- SrCaZrPbO6 (space group R3): GGA-PBEsol CBM effective mass 0.60 m0